First-principles data

r²SCAN gives orthorhombic UPdGe (space group Pnma) a calculated energy gap of 0.0 eV.
LDA gives hexagonal Ti6GaSn2 (space group P-62m) a calculated energy gap of 0.0 eV.
HSE06 predicts that Li2PbSSe2 (space group Cmc21) has a calculated energy gap of 1.8 eV.
LDA predicts that tetragonal CoNi3Ga4Ge4 (space group I-42m) (-3.6% uniaxial deformation along [110], cell otherwise fixed) has a calculated energy gap of 0.0 eV.